DFT results

CoPdPt$_{6}$Ge$_{4}$ (space group #6) | DFT-HSE06 | unit cell volume (Z = 1) 179.5 Å³ | volume per atom 14.96 Å³